Within PBEsol, Ir₇GeSi₆ (P4/mmm) is found to have a unit cell volume (14 atoms) of 187.6 Å³.